We ran r2SCAN+rVV10 with HSE06 band edges on substitutional nitrogen on the sulfur site (N_S) in bismuthinite (Bi2S3) (Wyckoff position 4c at (0.21, 0.25, 0.31)) and found that its emission width at 300 K (electron capture at charge 0) is 0.42 eV.

When Zn on Tm's site in CsTmZnSe3 [Cmcm] is calculated with r2SCAN+rVV10 with HSE06 band edges, the emission width at 300 K (electron capture at charge 0) is 0.49 eV.

When an oxygen interstitial (O_i) in hexagonal delafossite YCuO2 is calculated with r2SCAN with HSE06 band edges (remark: further charges may be stable), the emission width at 300 K (electron capture at charge 0) is 0.44 eV.

When substitutional cobalt on the magnesium site (Co_Mg) in tetragonal ordered Mg0.75Cd0.25Te [P-4m2, #115] (2f position, fractional coordinates 0.5, 0.5, 0.25) is calculated with r2SCAN+rVV10 with HSE06 band edges, the emission width at 300 K (hole capture at charge -1) is 0.24 eV.

We ran r2SCAN with HSE06 band edges on the oxygen vacancy (V_O) in sinoite (Si2ON2) (remark: further charges may be stable) and found that its emission width at 300 K (electron capture at charge +2) is 0.92 eV.

We ran hybrid DFT (HSE06) on substitutional tantalum on the aluminum site (Ta_Al) in α-Al2O3 [R-3c, #167] and found that its emission width at 300 K (hole capture at charge +1) is 0.80 eV.

When substitutional fluorine on the oxygen site (F_O) in orthorhombic Ba4Ti3O10 [Fmm2, #42] (Wyckoff position 8c at (0, 0.2, 0.52)) is calculated with r2SCAN with HSE06 band edges, the emission width at 300 K (hole capture at charge 0) is 0.42 eV.

We ran r2SCAN with HSE06 band edges on an indium antisite on the niobium site (In_Nb) in monoclinic InNbO4 [C2/m, #12] (remark: further charges may be stable) and found that its emission width at 300 K (electron capture at charge -1) is 0.66 eV.

When Se vacancy in MgGa2Se2S2 [R-3m] is calculated with r2SCAN+rVV10 with HSE06 band edges (remark: further charges may be stable), the emission width at 300 K (electron capture at charge +2) is 0.49 eV.

When In on Dy's site in Dy2O3 [Ia-3] (site 8a at 0 0 0) is calculated with r2SCAN with HSE06 band edges, the emission width at 300 K (hole capture at charge -2) is 0.68 eV.

We ran r2SCAN with HSE06 band edges on substitutional fluorine on the oxygen site (F_O) in monoclinic LuNbO4 [P2/c, #13] (4g site at (0.25, 0.07, 0.59)) (remark: further charges may be stable) and found that its emission width at 300 K (hole capture at charge 0) is 0.60 eV.

We ran hybrid DFT (HSE06) on a gallium antisite on the sulfur site (Ga_S) in chalcopyrite AgGaS2 [I-42d, #122] (remark: further charges may be stable) and found that its emission width at 300 K (hole capture at charge 0) is 0.33 eV.

When a magnesium antisite on the titanium site (Mg_Ti) in geikielite (MgTiO3) is calculated with r2SCAN with HSE06 band edges, the emission width at 300 K (electron capture at charge -1) is 0.71 eV.

We ran r2SCAN with HSE06 band edges on the silicon vacancy (V_Si) in 15R-SiC (at (0, 0, 0.27), Wyckoff 3a) and found that its emission width at 300 K (electron capture at charge +2) is 0.44 eV.

We ran r2SCAN with HSE06 band edges on K vacancy in K4B10O15(OH)4 [C2/c] (site 8f at 0.22 0.39 0.35) (remark: further charges may be stable) and found that its emission width at 300 K (electron capture at charge 0) is 1.29 eV.

We ran r2SCAN+rVV10 with HSE06 band edges on N on S's site in Ba3ThSe5S2 [Imm2] and found that its emission width at 300 K (electron capture at charge 0) is 0.50 eV.

We ran r2SCAN+rVV10 with HSE06 band edges on substitutional chromium on the tin site (Cr_Sn) in orthorhombic MgSnAsP [I212121, #24] and found that its emission width at 300 K (hole capture at charge -1) is 0.23 eV.

We ran r2SCAN with HSE06 band edges on K on Ba's site in BaSi(PO4)2 [C2/m] (remark: further charges may be stable) and found that its emission width at 300 K (electron capture at charge 0) is 0.82 eV.

When substitutional manganese on the molybdenum site (Mn_Mo) in monoclinic DyMoO4Cl [C2/m, #12] is calculated with r2SCAN with HSE06 band edges (remark: further charges may be stable), the emission width at 300 K (electron capture at charge 0) is 0.65 eV.

When substitutional molybdenum on the silicon site (Mo_Si) in zircon-type HfSiO4 is calculated with DD-RSH-CAM, the emission width at 300 K (electron capture at charge +1) is 0.86 eV.

We ran r2SCAN with HSE06 band edges on substitutional chromium on the gallium site (Cr_Ga) in monoclinic GaAl2As3 [Cc, #9] and found that its emission width at 300 K (hole capture at charge -1) is 0.21 eV.

We ran r2SCAN with HSE06 band edges on substitutional silicon on the phosphorus site (Si_P) in rhombohedral Ag2Cd3P10 [R3m, #160] (at (0, 0, 0.53), Wyckoff 3a) and found that its emission width at 300 K (electron capture at charge 0) is 0.23 eV.

When substitutional manganese on the gallium site (Mn_Ga) in tetragonal Ga2SiS [I-42d, #122] is calculated with r2SCAN with HSE06 band edges (remark: further charges may be stable), the emission width at 300 K (hole capture at charge -1) is 0.21 eV.

When Ba on K's site in K2Zr(BO3)2 [R-3m] is calculated with r2SCAN with HSE06 band edges (remark: further charges may be stable), the emission width at 300 K (hole capture at charge 0) is 0.77 eV.